First-principles data

Calculations on La$_{2}$MgZn$_{3}$In$_{4}$ (P$\bar{4}$m2) with DFT-r2SCAN yield a reflectivity (450 nm) of 57 %, a reflectivity (550 nm) of 54 %, a reflectivity (633 nm) of 57 % and a reflectivity (650 nm) of 58 %. With DFT-r2SCAN, we obtain for Y$_{2}$CrAuC (P4/mmm) (remark: metallic, and in good metals electrons carry most of the heat) a ratio of bulk modulus to shear modulus of 1.64, a longitudinal wave speed c$_{L}$ of 5.02 km s⁻¹, a transverse sound velocity of 2.91 km s⁻¹, an average elastic wave velocity v$_{m}$ of 3.23 km s⁻¹, a Debye characteristic temperature of 358 K and a minimum lattice contribution to the thermal conductivity of 0.84 W/m·K. Calculations on Li on Cd's site in CdTe (P6422) with r²SCAN+rVV10 with HSE06 band edges yield a (0/-) acceptor level above the valence band of 0.01 eV and a (0/-) acceptor level below the conduction band of 0.91 eV. When CdTe (F-43m) is measured, the defect level above the valence band is 58 meV (for Li, shallow acceptor, Cd site) and the defect level above the valence band is 0.05 eV (for Li, acceptor, substitutional on Cd site). Calculations on Ba$_{3}$AuAl$_{4}$ (Pmmn) with DFT-r2SCAN yield a K$_{0}$ of 31 GPa. With DFT-r2SCAN, we obtain for NbMoSi (P$\bar{6}$2m) an imaginary part of the interband dielectric function at 3 eV of 24 and an imaginary part of the interband dielectric function at 5 eV of 11. With DFT-r2SCAN, we obtain for Y2AgZn16 (R3m) a lightness in the CIE L*a*b* color space of 81, a CIELAB a* of 0.00, a b* of -6 and a chroma in the CIE L*a*b* colour space of 6. With DFT-r2SCAN, we obtain for TaNbAuC (R3m) an unscreened intraband plasma energy of 4.92 eV, a lowest principal unscreened plasma frequency of 4.47 eV, a lowest volume plasmon energy E$_{p}$ of 17.26 eV, a solar absorptivity of the opaque material of 45 %, a light transmittance τ$_{v}$ of a 10 nm layer of 25 % and a width of the energy range where the principal components of Re ε differ in sign of 0.00 eV. With r²SCAN+rVV10, we obtain for Na$_{2}$Bi (Immm) a magnetic moment of 0.00 μ_B/atom. Calculations on Tl$_{3}$YU$_{2}$Te$_{6}$ (C2/m) with r²SCAN+rVV10 yield a m$_{h}$* (5° from a*) of 12 mₑ, a hole effective mass along b of 16 mₑ and a m* of holes at 5° from the c-axis of 32 mₑ. Calculations on MnSnGe (I4mm) with PBEsol+DMFT yield a computed bandgap of 0.00 eV. Calculations on Cs$_{2}$RbRh$_{3}$F$_{12}$ (R$\bar{3}$m) with DFT-r2SCAN yield an energy above the convex hull of 0.0 meV atom⁻¹, a cohesive energy (E$_{coh}$) of 3.89 eV atom⁻¹ and a density of 4.78 g/cm3. With N12, we obtain for RhNi3Ag4 (R3m) an electronic DOS in a window of about ±0.2 eV centered on the Fermi energy of 1.107 states/eV per atom, a spin polarisation in the vicinity of the Fermi level of -24.17 % and a maximum spin magnetic moment on a single atom of 0.491 μ_B. Calculations on Cr$_{2}$SiO$_{4}$ (chromium(II) orthosilicate) (Fddd) with r²SCAN+U and HSE06 yield a high-frequency relative permittivity of 3.76, an ionic contribution to the dielectric constant of 7.15, an index of refraction (n) of 1.94, a double refraction of 0.112, a normal-incidence reflectivity from ε$_{∞}$ of 0.102 and an optical polarizability of 8.81 Å³ per formula unit. Calculations on Ba$_{4}$PBiS (I4mm) with DFT-HSE06 yield a computed bandgap of 1.05 eV. With r²SCAN+U, we obtain for BaIn2CrF8 (P-1) an elastic shear modulus of 16.1 GPa, a tensile modulus of 42.7 GPa, a Poisson ratio of 0.33, a density of 4.88 g/cm3, a bulk modulus (K) of 33.7 GPa and a universal anisotropy of 5.6. Calculations on Sc$_{2}$MnSi$_{2}$ (P4/mbm) with DFT-r2SCAN yield a g(E$_{F}$) of 0.42 per eV per atom.